Simulation summary

At the r2SCAN + spin-orbit coupling level, orthorhombic potassium metasilicate (K2SiO3) [Cmce, #64] shows a band gap Eg including spin-orbit coupling (r2SCAN) of 5.03 eV.
At the r2SCAN+rVV10 level, orthorhombic La3ScTe4 (lanthanum scandium telluride) [Cmmm, #65] shows a maximum ρλ over the transport axes of 16.3 ×10⁻¹⁶ Ω m².